First-principles data

* Al2BiAs in P-4m2: PBE volume of the conventional unit cell 112.1 Å³, number of atoms in the cell 4
* tetragonal CuAlCo₅ in I4mm: PET-OMat-S (machine-learned potential) volume of the unit cell 158.2 Å³, number of atoms in the cell 14
* monoclinic Be₁₂SiB₆ in Cm: PBEsol unit cell volume (38 atoms) 297.2 Å³, volume per atom 7.820 Å³
* ZnHg2Te3 in Cmc21: Stillinger-Weber (force field) unit-cell volume (24 atoms) 763.7 Å³
* tetragonal In₂BeS₄ in I4̄2m: HSE06 unit cell volume (Z = 2) 319.8 Å³, volume per atom 22.84 Å³
* orthorhombic MgCa₅Ge₂O₂ in Imm2: MACE-MPA-0 (machine-learned potential) volume of the conventional unit cell 414.7 Å³, number of atoms in the cell 20, volume per atom 20.74 Å³
* pyrochlore Pt₂Tl₂O₇: r2SCAN unit cell volume (88 atoms) 1059 Å³, volume per atom 12.03 Å³
* TaIr in Pnma: PET-OMat-S (machine-learned potential) cell volume (8 atoms) 131.4 Å³
* tetragonal AlMgY₃ in P4₂nm: r2SCAN conventional cell volume 556.0 Å³, number of formula units Z 4
* tetragonal Ir₈Si in I4/mmm: PBEsol conventional cell volume 250.3 Å³, number of formula units Z 2
* trigonal HfSSe in P3̄m1: PET-OMat-S+D3(BJ) (machine-learned potential) unit-cell volume (Z = 2) 137.4 Å³, volume per atom 22.90 Å³
* orthorhombic TaTlS₃ in Pnma: r2SCAN+rVV10 volume of the unit cell (Z = 4) 459.8 Å³
* orthorhombic Al₂Mn₂SiGe in Imma: PBEsol unit cell volume 335.9 Å³, number of formula units Z 4
* orthorhombic PbSr in Cmcm: r2SCAN cell volume V (Z = 4) 292.2 Å³
* tetragonal Zr₂MgON₂ in I4/mmm: PBE cell volume (Z = 2) 138.8 Å³
* orthorhombic TiAgF₅ in Immm: r2SCAN cell volume (Z = 2) 220.6 Å³